Simulation summary

r²SCAN run on Ir2 Ta1 W1 (Pmma, orthorhombic) finished: avg. Bader charge (Ta) = 1.42 e, avg. Bader charge (W) = 0.80 e, avg. Bader charge (Ir) = -1.11 e